Simulation summary

1. half-Heusler ScRhTe, absolute temperature 600 K: r²SCAN 3rd-order/2nd-order force ratio in percent for thermal displacements with classical statistics 23, 4ph percentage of the scattering rate of heat-carrying modes 9, coherence contribution to lattice thermal conductivity in percent 1
2. Rh2Cu [P-3m1]: r²SCAN K0 235 GPa
3. Mg2Pt5ZnB2 [P4/mbm]: r²SCAN electric field gradient Vzz at Mg 0.69 ×10²¹ V/m², η of the EFG at Mg 0.23, Mg quadrupolar coupling constant CQ (absolute value) 3.32 MHz, highest pure quadrupole resonance frequency of magnesium 0.984 MHz, electric field gradient Vzz at Zn 0.03 ×10²¹ V/m², electric field gradient Vzz at B -0.59 ×10²¹ V/m²
4. ordered MgSn0.5Ge0.5N2 [Pmn2_1], point defect As_i: r2SCAN, against HSE06's band edges depth of the donor charge transition level from the CBM 0.82 eV, acceptor level above the VBM 2.62 eV, deepest defect level measured from the nearest band edge 1.33 eV
5. SrCaCuGe2Si [Fmmm]: r²SCAN bare Drude plasma energy 1.84 eV, smallest principal value of unscreened ħω_p 1.43 eV, lowest-energy plasmon 13.43 eV, total solar absorptance of an opaque surface 58 %, T_lum (film thickness 10 nm) 23 %, spectral width of the indefinite-permittivity range 0.00 eV
6. RbCuMoCl6 [C2]: r2SCAN+U+rVV10 CBM effective mass 21.00 m₀
7. BaRh2Si9 [C2/c], electron carriers: r2SCAN + SOC (remark: The undoped crystal's own electrons and holes change the coefficient by 10 μV/K or more up to 10¹⁹ per cm³ at 300 K, up to 10²⁰ at 600 K and up to 10²⁰ at 900 K, and the second set's often at heavier doping and lower temperature too. Those values, of which some even have their sign reversed, hang on the gap, and on giving electrons and holes the same relaxation time. HSE06 gives these bands a gap of 0.33 eV) S at carrier concentration 1e+18 cm⁻³ and T = 900 K 62 μV/K, S at carrier concentration 1e+19 cm⁻³ and T = 900 K 51 μV/K, S at carrier concentration 1e+20 cm⁻³ and T = 900 K -50 μV/K, S at carrier concentration 1e+21 cm⁻³ and T = 900 K -74 μV/K
8. ZrTi2NbN4 [R3m]: SOGGA calculated E_gap 0.00 eV
9. Cr5Se8 [C2/m], (20-1) surface, ending in half a plane of Cr over 3 Se: r²SCAN workfunction 5.11 eV
10. YAu4Al3 [P4/mmm]: r²SCAN electric field gradient Vzz at Y 0.41 ×10²¹ V/m², η of the EFG at Y 0.00
11. pyrite-type magnesium fluoride, absolute temperature 600 K: r²SCAN lattice thermal conductivity κL 5.1 W/(m K), lattice thermal conductivity κl in the absence of isotopic disorder 5.1 W/(m K), lattice contribution to the thermal conductivity with 100 nm grains 4.7 W/(m K), thermal diffusivity due to phonons 1.3 mm²/s, isochoric heat capacity per unit volume 3.91 MJ/(m³ K), heat-capacity-weighted mean anharmonic linewidth relative to frequency (%) 4.1
12. Ta2PtS5 [Cmcm]: r2SCAN+rVV10 mass density 7.23 g/cm³